With r2SCAN meta-GGA, we obtain for La2Ni2Zn [Immm] a magnetic moment per formula unit of 0.00 μB.
With r2SCAN meta-GGA, we obtain for GdH2 [Fm-3m] a magnetic moment per formula unit of 0.00 μB.
With optB86b-vdW, we obtain for Pd2CoAu [P4/mmm] a magnetic moment per formula unit of 2.54 μB.
With BEEF-vdW, we obtain for cobalt ferrite (CoFe₂O₄) [#74] a magnetic moment per formula unit of 3.00 μB.
Calculations on Ca₂Ni₃O₈ [#12] with r2SCAN+rVV10 yield a magnetic moment per formula unit of 0.00 μB.
With r2SCAN0, we obtain for TlAg₇Bi₈F₃₂ [#123] a magnetic moment per formula unit of 0.00 μB.
With r2SCAN+rVV10, we obtain for copper(II) fluoride (CuF₂) [#59] (remark: the magnetic order is undecided) a magnetic moment per formula unit of 1.00 μB.
Calculations on K2LaO(AsO4) [Pna21] with r2SCAN meta-GGA yield a magnetic moment per formula unit of 0.00 μB.
With r2SCAN+rVV10, we obtain for AlSb₃O₆ [#4] a magnetic moment per formula unit of 0.00 μB.
Calculations on Ba₃La₈CdSe₁₆ [#81] with r2SCAN+rVV10 yield a magnetic moment per formula unit of 0.00 μB.
With r2SCAN meta-GGA, we obtain for PrFeCo₄ [#187] (remark: 4f moments left out) a magnetic moment per formula unit of 9.08 μB.
With GGA-PBE, we obtain for TaOsIr [#62] a magnetic moment per formula unit of 0.00 μB.
With r2SCAN meta-GGA, we obtain for RbScSiO₄ [#82] a magnetic moment per formula unit of 0.00 μB.
With r2SCAN meta-GGA, we obtain for Zr₅CoSn₃ [#193] a magnetic moment per formula unit of 0.85 μB.
Calculations on LaBeB [#194] with r2SCAN meta-GGA yield a magnetic moment per formula unit of 0.00 μB.
With r2SCAN meta-GGA, we obtain for Y3ScMg6 [P21/m] a magnetic moment per formula unit of 0.46 μB.
With PBEsol+SOC, we obtain for Cs₂RhClBr₅ [#107] (remark: another spin order may be lower) a magnetic moment per formula unit of 0.62 μB.
Calculations on Ba2Cu2AmNbO8 [P4/mmm] with r2SCAN meta-GGA yield a magnetic moment per formula unit of 0.00 μB.
Calculations on K₂C₃O₄F₆ [#12] with PBE0 yield a magnetic moment per formula unit of 0.00 μB.
Calculations on Cu₂RhGeSe₄ [#121] with HSE06 hybrid DFT yield a magnetic moment per formula unit of 0.00 μB.
With r2SCAN meta-GGA, we obtain for Pt3Si [C2/m] a magnetic moment per formula unit of 0.00 μB.
With HSE06 hybrid DFT, we obtain for ZnAlCrO4 [Imma] a magnetic moment per formula unit of 0.00 μB.
With r2SCAN meta-GGA, we obtain for CoSi2 [I4/mcm] a magnetic moment per formula unit of 0.00 μB.
With r2SCAN+U, we obtain for LaMnAlO₄ [#143] (remark: the magnetic order is undecided) a magnetic moment per formula unit of 0.6 μB.
Calculations on YCoC [#131] with r2SCAN meta-GGA (remark: other calculations of this phase find no net moment) yield a magnetic moment per formula unit of 1.14 μB.
Calculations on LuHf₃Pt₄Sn₄ [#215] with r2SCAN meta-GGA yield a magnetic moment per formula unit of 0.00 μB.
With r2SCAN+rVV10, we obtain for Ca₃BiTe₂ [#164] a magnetic moment per formula unit of 0.00 μB.
With r2SCAN+rVV10, we obtain for ErH₂(BH₄) [#72] (remark: 4f moments left out) a magnetic moment per formula unit of 0.00 μB.
Calculations on Sr₂ZnCuO₄ [#38] with r2SCAN meta-GGA (remark: another spin order may be lower) yield a magnetic moment per formula unit of 1.00 μB.
With rVV10+SOC, we obtain for copper selenite (CuSeO₃) [#2] (remark: not the ground state) a magnetic moment per formula unit of 0.99 μB.
Calculations on Ca₄RuO₆ [#167] with r2SCAN meta-GGA yield a magnetic moment per formula unit of 0.00 μB.
With r2SCAN meta-GGA, we obtain for LiNiCuSi [#216] a magnetic moment per formula unit of 0.00 μB.